DFT results

Within r2SCAN, Mn2Ru3Al4 [P-3m1] is found to have a formation energy E$_{f}$ of the most favorable swap defect between two different elements of -0.51 eV.
Sn2ICl3 [C2/m] was studied in r2SCAN+rVV10 shifted to the HSE06 gap, where its refractive index n at 10° from [100] (λ = 589 nm) equals 2.17, its principal refractive index at 589 nm (axis inclined 37° to c) equals 2.36 and its RI at 589 nm (along b) equals 2.38.
ordered Cd$_{0.25}$Mg$_{0.75}$S$_{0.5}$Te$_{0.5}$ [#6] was studied in LDA (remark: doubtful), where its hole effective mass m$_{h}$* harmonically averaged over directions equals 0.398 m₀.
As2 S2 Se1 [#14] was studied in HSE06, where its computed smallest direct gap equals 2.62 eV.
Within LDA, a (001) film of Sc5Bi4Se (about 15 Å thick (on the ordered crystal's own axes), with Sb for the outermost Bi) is found to have an electronic density of states near the Fermi level (within about 0.2 eV) of 0.280 states/eV per atom.
Within rev-vdW-DF2, H2 S4 Sr1 [#14] is found to have a computed smallest direct gap of 1.83 eV.
Within r2SCAN, Al2 In4 P3 Sb3 [#156] (+0.8% [11$\bar{2}$0] uniaxial strain) is found to have a wavenumber of the lowest-lying optical phonon at the Brillouin zone centre (negative if imaginary) of 27.81 cm^-1.
Ba1 H1 Li1 O1 [#129] was studied in PBEsol, where its m$_{e}$* equals 0.47 m₀.
Ba4CaF10 [I4/m] was studied in r2SCAN, where its volume per atom equals 18.4 Å^3/atom.
An oxygen vacancy defect next to substitutional silicon on the germanium site in rutile germanium oxide was studied in PBE0, where its E(2+/0) - E$_{VBM}$ equals 3.09 eV.
Ca1 Gd4 N4 O1 [#87] was studied in r2SCAN, where its formation energy equals -2.03 eV/atom.
Within r2SCAN, In3O4 [P21/c] is found to have a formation energy of -1.71 eV/atom.
C$_{6}$H$_{11}$N$_{15}$O$_{6}$ [#2] was studied in r2SCAN+rVV10, where its occupation n_2p per C atom equals 2.0, its band center ε_2p − E$_{VBM}$ of occupied C states equals -5.76 eV, its occupation n_1s per H atom equals 0.5, its band center ε_1s − E$_{VBM}$ of occupied H states equals -7.43 eV, its occupation n_2p per O atom equals 4.4 and its band center ε_2p − E$_{VBM}$ of occupied O states equals -4.02 eV.
N7 Si4 Sr1 Y1 [#186] was studied in r2SCAN, where its formation energy relative to the convex hull equals 0.0 meV atom⁻¹, its cohesive energy per atom equals 5.94 eV/atom and its crystallographic density D$_{x}$ equals 4.18 g/cc.
A neodymium vacancy defect in matlockite-type neodymium oxide chloride (at the chemical potential limit most favorable to the defect) was studied in r2SCAN with HSE06 band edges, where its defect formation energy at mid-gap equals 1.88 eV.
Os1 Pt3 Si4 Th2 [#115] was studied in r2SCAN, where its intraband plasma frequency equals 3.47 eV, its rms Fermi velocity ⟨v_F²⟩^(1/2) equals 5.29 ×10⁵ m/s, its λ × ρ$_{0}$ equals 22.4 ×10⁻¹⁶ Ω m², its minimum plasma frequency equals 2.31 eV, its ω$_{p}$,max equals 3.93 eV and its electrical resistivity times electron mean free path (ρ·λ) for transport along the best axis equals 17.8 ×10⁻¹⁶ Ω m².